Calculated properties

compound	space group	system	method	remark	result	measured
CoIrGa2	Fm-3m, No. 225	-	DFT-r2SCAN	-	Im ε_inter at ħω = 0.5 eV 28; Im ε_inter at ħω = 0.75 eV 18; Im ε_inter at ħω = 1 eV 18; Im ε_inter at ħω = 1.25 eV 20; Im ε_inter at ħω = 1.5 eV 25; Im ε_inter at ħω = 2 eV 23	-
Li2Ba2SbAs	P-6m2, No. 187	Fe(Li), 1d (1/3, 2/3, z) with z = 0.5, growth limit where the defect's ΔHf is lowest	r2SCAN+rVV10 with HSE06 band edges	-	formation energy with the Fermi level at midgap 1.15 eV	-
Tl4Cu3F10	I4/mmm, No. 139	-	DFT-r2SCAN	-	volume 15.1 Å3/atom	-
Zr2CO	R-3m, No. 166	P = 6 GPa	DFT-PBEsol	-	near-Fermi-level density of states (DOS, window half-width ≈ 0.2 eV) 0.291 states/eV per atom; mean carrier speed at the Fermi energy 6.915 10⁵ m/s; polarization-averaged intraband plasma energy 6.226 eV; in-plane Drude plasma frequency 7.017 eV; bare c-axis plasma frequency ωp,c 4.218 eV; ρ × λ (directional average) 10.77 10⁻¹⁶ Ω m²	-
Ba2Ni2Si	R-3m	-	r2SCAN+rVV10	-	magnetization M 0.19 μ_B/atom	-
La3Ag2In	P4/mmm, No. 123	-	DFT-r2SCAN	-	11 component of the elastic stiffness tensor in Voigt notation 68.4 GPa; 12 component of the elastic stiffness tensor in Voigt notation 39.8 GPa; 13 component of the elastic stiffness tensor in Voigt notation 47.9 GPa; 33 component of the elastic stiffness tensor in Voigt notation 67.5 GPa; 44 component of the elastic stiffness tensor in Voigt notation 23.2 GPa; 66 component of the elastic stiffness tensor in Voigt notation 29.0 GPa	-
CdIn2GeAs4	I-42m, No. 121	-	r2SCAN+rVV10	-	mh* (ab plane) 0.39 mₑ; mh* along c 0.24 mₑ	-
FeCo3	Pmmn, No. 59	-	BEEF-vdW	-	magnetization M 1.04 μ_B/atom	-
CrFe2	P-3m1	-	DFT-r2SCAN	-	⟨ε2^inter⟩ (800–2500 nm) 41	-
ZnBeS2	P-4m2	-	DFT-r2SCAN	-	maximum Pockels coefficient r_max 0.83 pm/V; maximum electro-optic figure of merit n³r 9.95 pm/V; max. EO figure of merit n³r/εr (εr parallel to the field) 1.23 pm/V	-
MgPtP	P-6m2, No. 187	using the MgNiP cell parameters	DFT-PBEsol	-	calculated bandgap 0.00 eV	-
Ti2GaN(0001) grown on CaPtO3(110)	-	-	r2SCAN+rVV10	-	d_min (film–substrate) 1.93 Å; interface dipole potential step ΔV -0.45 eV	-
RhRuO4	I41md	-	DFT-r2SCAN	The state that began with all its spins parallel has lost its moments, and lies 21 meV per spin above this order in r2SCAN, which is far less than parallel spins do in the model. So its spins don't follow the model, and none of these values can be relied on	AFM–PM transition temperature TN 220 K; MFA critical temperature Tc 309 K	-
tetragonal BiOBr	P4/nmm	-	vdW-DF3-opt2	-	formation enthalpy -1.24 eV/atom	formation enthalpy -297 kJ/mol
MoCu3Al2	P4/mmm	-	BEEF-vdW	-	near-Fermi-level density of states (DOS, window half-width ≈ 0.2 eV) 0.193 states/eV per atom; polycrystalline shear modulus in the Voigt-Reuss-Hill approximation 70.80 GPa; VRH Young's modulus 182.0 GPa; stiffness matrix element C11 226.2 GPa; stiffness matrix element C12 89.31 GPa; stiffness matrix element C13 122.5 GPa	-
MgCoZn11	C2/m, No. 12	-	DFT-r2SCAN	-	calculated bandgap 0.00 eV	-